Computed values

compound	space group	functional	remark	energy of mixing from Rb4SeS4 and K4SeS4 in the P-43m structure [meV/atom]
KRb3SeS4	R3m	PBEsol	doubtful: it includes the strain energy of another functional's geometry	2.521